{"formula": "ordered Hg0.125Cd0.875S0.75Se0.25", "sg": "P3m1, no. 156", "xc": "r²SCAN-L", "cell volume V [Å³]": 426.3, "number of atoms in the cell": 16}
{"formula": "GeInSbS4", "sg": "I-4m2, no. 119", "xc": "DFT (PBE)", "cell volume V [Å³]": 318.9, "number of formula units Z": 2, "volume per atom [Å³]": 22.78}